r2SCAN meta-GGA predicts that Sc3InO6 (No. 206) has an energy of formation of -3.33 eV per atom.
DFT-LDA gives SnPt2MoS8 (No. 10) (remark: doubtful: it includes the strain energy of another functional's geometry) an energy of formation of -0.58 eV per atom.
r2SCAN+rVV10 predicts that Rb4CuAgP2 (No. 12) has an energy of formation of -0.40 eV per atom.
MS1 gives ScHfCo2 (P4/mmm) (remark: doubtful: it includes the strain energy of another functional's geometry) an energy of formation of -0.56 eV per atom.
r2SCAN meta-GGA predicts that Sr3In2Ga9 (No. 71) has an energy of formation of -0.40 eV per atom.
r2SCAN meta-GGA gives MgSc2HfO6 (R3) an energy of formation of -3.62 eV per atom.
r2SCAN meta-GGA gives Zr(C2O4)(OH)2 (No. 15) an energy of formation of -1.85 eV per atom.
r2SCAN meta-GGA gives SiBO2N (No. 46) an energy of formation of -2.27 eV per atom.